First-principles data

| Formula | Symmetry | System | Method | Remark | Calculated band-gap energy [eV] | experiment |
|---|---|---|---|---|---|---|
| Li4MgZn3As4 | P-43m | - | HSE06@PBE | - | 1.66 | - |
| Sc2WO6 | P321, No. 150 | - | r²SCAN | - | 3.49 | - |
| Li2PdI6 | C2/m, No. 12 | - | HSE | - | 1.46 | - |
| Pb3UO6 | Pnma, No. 62 | - | r²SCAN | - | 1.71 | - |
| PbMgBr4 | C2/m, No. 12 | - | r2SCAN+rVV10 | - | 3.22 | - |
| Rb2MnClF4 | P4/mmm, No. 123 | - | HSE | - | 4.02 | - |
| LiHoSe2 | R-3m, No. 166 | - | HSE | 4f levels left out | 2.39 | - |
| Rb4VP2H2 | I4/mmm, No. 139 | - | r²SCAN | - | 0.00 | - |
| GaBP2 | R3m, No. 160 | biaxial ε_∥ = +3%, (0001) plane | PBE0@PBE | - | 2.06 | - |
| CsRb2TaS4 | P213, No. 198 | - | HSE | - | 3.97 | - |
| ordered Ge1.5Si1.5N4 | P-6, No. 174 | - | GGA-PBE | - | 3.00 | - |
| NaCoSi2O6 | C2/c, No. 15 | - | r²SCAN | - | 1.84 | - |
| Pb2MgTeO6 | Fm-3m | - | HSE | - | 4.14 | - |
| CuAu-type copper gallium diselenide | - | - | r²SCAN | - | 0.23 | CuGaSe2 (I-42d): band gap 1.68 eV (bulk) |
| ordered Cd0.6Hg0.4Se0.2Te0.8 | I-4m2, No. 119 | - | r2SCAN+D4 | - | 0.31 | - |
| KBa3SnSb | Pmc21, No. 26 | - | HSE | - | 0.62 | - |